At the r2SCAN level, Ca1 O3 Pt1 (Cmcm) shows an electron effective mass m* of 1.30 m₀.

At the r2SCAN level, Gd5O4(SeO3)2Br3 (C2/m) shows an electron effective mass m* of 6.40 m₀.

According to r2SCAN, Be2 Mg3 Se2 Te3 (R3m) (+2% equibiaxial strain in (0001), other strain components zero) has an electron effective mass m* of 0.25 m₀.

At the r2SCAN level, Li3PaPu3S8 (R-3m) shows an electron effective mass m* of 15.00 m₀.